When Mg1 Ni4 Ti3 (space group R-3m) is calculated with r²SCAN, the ε1 at 633 nm is 6.9 and the ε2 at 633 nm is 13. We ran r²SCAN on Ge2 Ir1 Pt1 Y1 (space group P4/nmm) and found that its ε1 at 633 nm is -2.1 and its ε2 at 633 nm is 17. We ran r²SCAN on Al6 Ga2 La1 (space group P4/mmm) and found that its ε1 at 633 nm is -23 and its ε2 at 633 nm is 41. When C14 TmOs2 is calculated with r²SCAN, the ε1 at 633 nm is -2.0 and the ε2 at 633 nm is 34. When Ag2 In1 Si1 Te4 (space group Fmm2) is calculated with r2SCAN+rVV10, the ε1 at 633 nm is 7.6 and the ε2 at 633 nm is 3.8. We ran r²SCAN on In1 Pd2 Ti2 (space group P4/mbm) and found that its ε1 at 633 nm is -2.9 and its ε2 at 633 nm is 27. We ran r2SCAN+rVV10 on Ag4Sn2Te5 (space group R-3m) and found that its ε1 at 633 nm is 11 and its ε2 at 633 nm is 19. We ran r²SCAN on Co1 Cu2 Ga1 (space group P4/mmm) and found that its ε1 at 633 nm is -0.05 and its ε2 at 633 nm is 19. When Ag1 Sn4 Te5 (space group I4/mmm) is calculated with r2SCAN+rVV10, the ε1 at 633 nm is -4.1 and the ε2 at 633 nm is 46. We ran r²SCAN on Ca4PdSn8 (space group Pmm2) and found that its ε1 at 633 nm is -11 and its ε2 at 633 nm is 11. When Bi3 Ni2 Te1 (space group C2/m) is calculated with r²SCAN, the ε1 at 633 nm is -1.1 and the ε2 at 633 nm is 25. We ran r²SCAN on P2 Ru2 Yb1 (space group I4/mmm) and found that its ε1 at 633 nm is 7.2 and its ε2 at 633 nm is 15. When Mg1 Rh1 Sr1 (space group P4/nmm) is calculated with r²SCAN, the ε1 at 633 nm is -3.3 and the ε2 at 633 nm is 16. We ran r²SCAN on NdMgPt (space group P-62m) and found that its ε1 at 633 nm is -3.8 and its ε2 at 633 nm is 20. When Ag8 Al2 Ga1 (space group C2/m) is calculated with r²SCAN, the ε1 at 633 nm is -14 and the ε2 at 633 nm is 11. We ran r²SCAN on Ge6 Pd1 Yb2 (space group Amm2) and found that its ε1 at 633 nm is -5.8 and its ε2 at 633 nm is 18. We ran r²SCAN on CaGa2Al (space group Pnma) and found that its ε1 at 633 nm is 10 and its ε2 at 633 nm is 23. We ran r²SCAN on Cd3 Ho1 (space group Cmcm) and found that its ε1 at 633 nm is -8.3 and its ε2 at 633 nm is 16. When Sc10Sn4N3 (space group I4/mmm) is calculated with r²SCAN, the ε1 at 633 nm is 3.9 and the ε2 at 633 nm is 13. When Ir3 Pd1 Sb4 Sr2 (space group P-4m2) is calculated with r²SCAN, the ε1 at 633 nm is -4.4 and the ε2 at 633 nm is 8.2. We ran r²SCAN on La2 S4 Sr1 Y1 (space group P2/m) and found that its ε1 at 633 nm is -1.2 and its ε2 at 633 nm is 2.2. When In2 Y1 Zn9 (space group R-3m) is calculated with r²SCAN, the ε1 at 633 nm is -20 and the ε2 at 633 nm is 34. We ran r²SCAN on Au1 Cu2 Ti2 (space group P4/mbm) and found that its ε1 at 633 nm is 3.1 and its ε2 at 633 nm is 26. When Au4Zn3 (space group R-3) is calculated with r²SCAN, the ε1 at 633 nm is -13 and the ε2 at 633 nm is 7.1. When ErHg2 (space group P6/mmm) is calculated with r²SCAN, the ε1 at 633 nm is -5.0 and the ε2 at 633 nm is 18. We ran r²SCAN on Al1 C2 Sb1 Ti4 (space group P-6m2) and found that its ε1 at 633 nm is -1.8 and its ε2 at 633 nm is 16. We ran r²SCAN on Li1 Mg1 Pt1 Sb1 (space group F-43m) and found that its ε1 at 633 nm is 12 and its ε2 at 633 nm is 15. We ran r²SCAN on Ga1 Ta1 V2 (space group P4/mmm) and found that its ε1 at 633 nm is 8.9 and its ε2 at 633 nm is 29. We ran r²SCAN on Al4 Ir1 Pd3 (space group P4/mmm) and found that its ε1 at 633 nm is -5.7 and its ε2 at 633 nm is 6.5. We ran r²SCAN on BaIrSn3 (space group I4mm) and found that its ε1 at 633 nm is 0.50 and its ε2 at 633 nm is 16. We ran r²SCAN on Ga2 In1 La2 (space group Cmmm) and found that its ε1 at 633 nm is -0.52 and its ε2 at 633 nm is 22. When B1 Pt3 (space group P6_322) is calculated with r²SCAN, the ε1 at 633 nm is -5.3 and the ε2 at 633 nm is 18.